Task: estimate the r2SCAN+rVV10 result for Bi2In2Sc5 (Cmce).
Answer: net magnetic moment 0.09 μB/atom

Q: What does r2SCAN+rVV10 give for ordered Ba0.75Ca0.25Se (P4/mmm)?
A: The volume is 33.8 Å³/atom.

Q: What does r²SCAN give for Zr3SiC2 (P6_3/mmc)?
A: The interband ε2 (0.5 eV) is 20, the interband ε2 (0.75 eV) is 16, the interband ε2 (1 eV) is 19, the interband ε2 (1.25 eV) is 22, the interband ε2 (1.5 eV) is 26 and the interband ε2 (2 eV) is 19.

Q: What does r²SCAN give for Fe3Ta2Hf (P4/mmm)?
A: The colour CIELAB (L*) is 78, the colour CIELAB (a*) is 0.00, the colour CIELAB (b*) is 0.00 and the colour CIELAB (C*) is 0.00.

Task: estimate the r²SCAN result for AgPtPdSb (F-43m).
Answer: reflectance (450 nm) 52 %, reflectance (550 nm) 43 %, reflectance (633 nm) 33 % and reflectance (650 nm) 34 %

Task: estimate the r²SCAN result for a (110)-oriented surface of Pu2C3-type thorium sesquicarbide.
Answer: surface energy 1.31 J/m2

Q: What does GGA-PBEsol give for bixbyite indium sesquioxide (-0.75% biaxial strain parallel to (111))?
A: The energy relative to the unstrained cell is 1.217 meV/atom and the mean in-plane stress, positive in tension is -1.865 GPa.

Task: estimate the r²SCAN result for tin-119 Mössbauer spectra of SnInIrCa (C2/m).
Answer: isomer shift against CaSnO3 or SnO2 (Sn) 1.75 mm/s, quadrupole splitting (Sn) -1.22 mm/s, field gradient Vzz (Sn) 14.6 ×10²¹ V/m² and field gradient's asymmetry (Sn) 0.24

Task: estimate the r²SCAN result for TaNbMo (Fmm2).
Answer: width of hyperbolic range 0.00 eV and mean interband ε2 from 800 to 2500 nm 34

Task: estimate the r2SCAN+rVV10 result for the (101) surface of Tb5SnTe5 (C2/m).
Answer: surface energy 0.65 J/m2

Task: estimate the r2SCAN+rVV10 result for PbTl2S2 (P-3m1).
Answer: volume 28.6 Å³/atom

Task: estimate the HSE result for HfCdN2 (R-3m) (fixed ZnHfN2 cell).
Answer: calculated smallest direct gap 2.868 eV